DFT results

Sc$_{2}$PtMgO$_{6}$ [R$\bar{3}$]; DFT (r2SCAN); vibrational free energy F$_{vib}$ at T = 50 K 72 meV atom⁻¹; vibrational free energy F$_{vib}$ at T = 100 K 71 meV atom⁻¹; vibrational free energy F$_{vib}$ at T = 200 K 64 meV atom⁻¹; vibrational free energy F$_{vib}$ at T = 298 K 51 meV atom⁻¹; vibrational free energy F$_{vib}$ at T = 600 K -25 meV atom⁻¹; vibrational free energy F$_{vib}$ at T = 1000 K -181 meV atom⁻¹
Ru$_{3}$PuB$_{2}$(0001) slab [P6/mmm], PuB$_{2}$-terminated, with 3 Ru beneath and, on the other side, terminated by 3 Ru, with PuB$_{2}$ beneath; DFT (r2SCAN); mean surface excess energy per unit area 2.66 J m⁻²; directionally averaged mean tensile surface stress f 1.0 N/m
LaBiSb [Cmcm]; r²SCAN+rVV10; La 5d projected DOS at the Fermi level (states/eV per La atom) 0.35; La 4f projected DOS at the Fermi level (states/eV per La atom) 0.12; Bi 6s projected DOS at the Fermi level (states/eV per Bi atom) 0.013; Bi 6p projected DOS at the Fermi level (states/eV per Bi atom) 0.41; Sb 5s projected DOS at the Fermi level (states/eV per Sb atom) 0.049; Sb 5p projected DOS at the Fermi level (states/eV per Sb atom) 0.34
Nb3GaGe [Pmc21]; DFT (r2SCAN); incompressibility 184 GPa
Li2PtH6 [Fm-3m], H vacancy, in equilibrium with the phases into which the crystal would decompose; r²SCAN with HSE06 band edges; formation energy with the Fermi level at midgap 0.49 eV
Cd$_{4}$Te$_{2}$SeS [I$\bar{4}$2m], electron transport; r²SCAN + spin-orbit coupling; highest power factor normalised by the relaxation time at 300 K 1.2 ×10¹⁰ W/(m K² s); highest power factor normalised by the relaxation time at 600 K 3.4 ×10¹⁰ W/(m K² s); highest power factor normalised by the relaxation time at 900 K 6.2 ×10¹⁰ W/(m K² s)
MgCa$_{2}$SeS$_{2}$ [P3m1]; DFT (r2SCAN); formation energy -2.12 eV per atom
Y$_{2}$OS$_{2}$ [P2$_{1}$/c], T = 600 K; DFT (r2SCAN); κ$_{lat}$ 2.1 W/(m K); isotopically pure lattice thermal conductivity 2.1 W/(m K); lattice thermal conductivity including grain-boundary scattering (100 nm grains) 1.8 W/(m K); phonon thermal diffusivity 1.0 mm²/s; C$_{V}$ 2.07 MJ/(m³ K); heat-capacity-weighted relative anharmonic linewidth (% of phonon frequency) 3.2
In$_{2}$MgSiN$_{4}$ [I$\bar{4}$]; DFT (r2SCAN); calculated density 5.46 g/cc; formation energy ΔE$_{cp}$ relative to the most competing phases 58 meV atom⁻¹; atomisation energy per atom 4.47 eV per atom
PtIr$_{4}$La$_{8}$ [C2/m]; DFT (r2SCAN); magnetic moment per atom 0.03 μB/atom
CuAgBaF$_{6}$ [P312]; DFT (r2SCAN); hull distance 61 meV atom⁻¹; atomisation energy per atom 3.98 eV per atom; calculated density 4.69 g/cc
Ga$_{2}$Rb$_{4}$S$_{5}$ [P$\bar{1}$]; r²SCAN+rVV10; mean Bader basin volume V$_{Bader}$ of Rb 28.3 Å3; mean Bader basin volume V$_{Bader}$ of Ga 12.7 Å3; mean Bader basin volume V$_{Bader}$ of S 35.3 Å3
In6AlGaAs8 [Amm2]; DFT (r2SCAN); computed E$_{g}$ 0.42 eV
Sr$_{2}$As [I4/mmm]; r²SCAN+rVV10; number of interstitial electrons per formula unit 0.28
AlPtLu(010) slab [Pnma], t$_{film}$ = 8.7 Å; r²SCAN+SOC; DOS within ~0.2 eV of E$_{F}$ 0.499 states/eV per atom
KCuHgS2 [P2/c]; hybrid DFT (HSE06); computed lowest direct bandgap 2.95 eV; computed SOC-corrected band gap 2.47 eV; computed direct band gap with SOC 2.94 eV